Computed values

At the Boltzmann equation in r2SCAN level, aluminate sodalite Al₆Cd₄O₁₂Te shows a mean phonon Γ/ω (r2SCAN, 300 K) of 1.3 %.